Calculated properties

With r2SCAN, we obtain for CuNiIrS4 [Imma] a unit-cell volume of 457.2 Å³ and a number of formula units Z of 4.
With r2SCAN+rVV10, we obtain for C4H7ClN2Na2O4S [Imma] a volume of the unit cell of 937.4 Å³, a number of atoms in the cell of 84 and a volume per atom of 11.16 Å³.
With r2SCAN, we obtain for Hf3BC2 [R-3m] a unit-cell volume (hexagonal axes) of 461.5 Å³ and a number of formula units Z of 6.
Calculations on La4CuO7 [C2/m, monoclinic] with r2SCAN yield a conventional cell volume (Z = 2) of 363.3 Å³.
With r2SCAN+U, we obtain for BaNi2HfO6 [Cm] a unit cell volume (Z = 16) of 1944 Å³.
Calculations on In3Se2S [Cm, monoclinic] with SevenNet-0+D3(BJ) (machine-learned potential) yield a cell volume V (24 atoms) of 683.8 Å³ and a volume per atom of 28.49 Å³.
Calculations on Nb5Se2 [I4/mmm] with GFN1-xTB (tight binding) (remark: doubtful: it relaxed to a cell whose proportions differ from the given one's by over 8%) yield a unit cell volume of 245.4 Å³ and a number of atoms in the cell of 14.
With rVV10, we obtain for SiSbSe3 [R-3, rhombohedral] a conventional cell volume (hexagonal axes) of 815.7 Å³, a number of atoms in the cell of 30 and a volume per atom of 27.19 Å³.